AgYLa in Cmcm | r2SCAN | interband ε2 at 0.5 eV: 68 | interband ε2 at 0.75 eV: 47 | interband ε2 at 1 eV: 33 | interband ε2 at 1.25 eV: 24 | interband ε2 at 1.5 eV: 21 | interband ε2 at 2 eV: 16
Sn3ZnCa2 in P6_3/mmc | r2SCAN | interband ε2 at 0.5 eV: 1.4 | interband ε2 at 0.75 eV: 2.6 | interband ε2 at 1 eV: 5.7 | interband ε2 at 1.25 eV: 10 | interband ε2 at 1.5 eV: 19 | interband ε2 at 2 eV: 34
Sc5Sb4As in I4/mmm | r2SCAN | interband ε2 at 3 eV: 14 | interband ε2 at 5 eV: 7.3
Ir4InSb12 in Im-3 | r2SCAN | interband ε2 at 0.5 eV: 14 | interband ε2 at 0.75 eV: 12 | interband ε2 at 1 eV: 4.6 | interband ε2 at 1.25 eV: 5.5 | interband ε2 at 1.5 eV: 9.5 | interband ε2 at 2 eV: 18
Pd6LaSb4 in P-6m2 | r2SCAN | interband ε2 at 0.5 eV: 91 | interband ε2 at 0.75 eV: 66 | interband ε2 at 1 eV: 32 | interband ε2 at 1.25 eV: 24 | interband ε2 at 1.5 eV: 16 | interband ε2 at 2 eV: 13
In2ZnLa in Cmcm | r2SCAN | interband ε2 at 0.5 eV: 56 | interband ε2 at 0.75 eV: 43 | interband ε2 at 1 eV: 39 | interband ε2 at 1.25 eV: 38 | interband ε2 at 1.5 eV: 34 | interband ε2 at 2 eV: 28
Ir2ScB2 in I4/mmm | r2SCAN | interband ε2 at 0.5 eV: 22 | interband ε2 at 0.75 eV: 32 | interband ε2 at 1 eV: 19 | interband ε2 at 1.25 eV: 15 | interband ε2 at 1.5 eV: 16 | interband ε2 at 2 eV: 12
Cu2Sn3 in R-3c | r2SCAN | interband ε2 at 3 eV: 7.1 | interband ε2 at 5 eV: 4.4
Au3Ca4As in I4/mmm | r2SCAN | interband ε2 at 3 eV: 5.5 | interband ε2 at 5 eV: 5.4
Co2Fe in P4/mmm | r2SCAN | interband ε2 at 3 eV: 20 | interband ε2 at 5 eV: 4.5
Sn2Ga3RhScY2 in Amm2 | r2SCAN | interband ε2 at 0.5 eV: 19 | interband ε2 at 0.75 eV: 13 | interband ε2 at 1 eV: 18 | interband ε2 at 1.25 eV: 24 | interband ε2 at 1.5 eV: 30 | interband ε2 at 2 eV: 21
InRhDy in P-62m | r2SCAN | interband ε2 at 0.5 eV: 102 | interband ε2 at 0.75 eV: 68 | interband ε2 at 1 eV: 34 | interband ε2 at 1.25 eV: 27 | interband ε2 at 1.5 eV: 18 | interband ε2 at 2 eV: 14